DFT results

Li$_2$EuGeSe$_2$S$_2$ in C2 was studied in r2SCAN, where its magnetization M equals 0.0 μB/atom.
Within HSE06, Y$_3$GaTe$_2$ in C2/m is found to have a magnetization M of 0.0 μB/atom.
Mg$_3$MnO$_4$ in Pm$\bar{3}$m was studied in r2SCAN+U, where its magnetization M equals 0.0 μB/atom.
Within r2SCAN+U, Tl$_3$TiF$_6$ in Immm is found to have a magnetization M of 0.1 μB/atom.
Sr5Ir6O18 in Im-3 was studied in r2SCAN, where its magnetization M equals 0.0 μB/atom.
GdPd2P2 in I4/mmm was studied in PBEsol, where its magnetization M equals 1.4 μB/atom.
Within r2SCAN, MgHfO$_2$ in R3m is found to have a magnetization M of 0.0 μB/atom.
Within r2SCAN+rVV10, Li$_2$AuGeTe$_4$ in I$\bar{4}$2m is found to have a magnetization M of 0.0 μB/atom.
Within MS-B86bl, Gd$_2$MnNi$_2$ in Immm is found to have a magnetization M of 2.3 μB/atom.
Within r2SCAN, Ta2Co3Ge in P63/mmc is found to have a magnetization M of 0.0 μB/atom.
ScFeCo in Imma was studied in r2SCAN, where its magnetization M equals 1.0 μB/atom.
Within r2SCAN+rVV10, CsSn$_2$Br$_5$ in I4/mcm is found to have a magnetization M of 0.0 μB/atom.
Within r2SCAN, Ni$_3$CoTe$_8$ in C2/m is found to have a magnetization M of 0.0 μB/atom.
AgPdAuO4 in P2/m was studied in r2SCAN, where its magnetization M equals 0.0 μB/atom.
Within rev-vdW-DF2, KBiS2 in R-3m is found to have a magnetization M of 0.0 μB/atom.
Fe$_2$Pd$_4$CuPt in Cmmm (under an applied pressure of 16 GPa) was studied in r2SCAN, where its magnetization M equals 1.0 μB/atom.
MoPd$_6$Al in P4/mmm was studied in PBEsol, where its magnetization M equals 0.1 μB/atom.
CaScCF in P4/nmm was studied in r2SCAN, where its magnetization M equals 0.0 μB/atom.
Within HSE06, CoPt$_2$Ni$_8$ in C2/m (+0.5% (010) biaxial strain) is found to have a magnetization M of 0.9 μB/atom.
Within r2SCAN, Ba$_3$AgCdS$_3$F$_3$ in P$\bar{4}$m2 is found to have a magnetization M of 0.0 μB/atom.
CrIr3 in Pm-3m was studied in TPSS, where its magnetization M equals 0.3 μB/atom.
Within r2SCAN, CaAl2N2 in P63/mmc is found to have a magnetization M of 0.0 μB/atom.
CrSiO3 in C2/c was studied in r2SCAN+U, where its magnetization M equals 0.0 μB/atom.
URhIn in P$\bar{6}$2m was studied in HSE06, where its magnetization M equals 0.8 μB/atom.